First-principles data

Li3UN3 (No. 221)
functional: HSE06
E_f: -1.1 eV atom⁻¹

Y2Ir6B (No. 225)
functional: optB86b-vdW
remark: doubtful: it includes the strain energy of another functional's geometry
E_f: -0.7 eV atom⁻¹

NaFe4Pt2 (No. 136)
functional: r²SCAN
E_f: 0.0 eV atom⁻¹

Al8As7Sb (No. 115)
functional: PBEsol
E_f: -0.4 eV atom⁻¹